Simulation summary

## α-cadmium arsenide (I4₁/acd)
HSE06+D3 results
ΔEf: -0.1 eV atom⁻¹
lab value: formation enthalpy = -38.1 kJ/mol

## Zn3P2S8 (P-4n2)
r2SCAN0 results
ΔEf: -0.6 eV atom⁻¹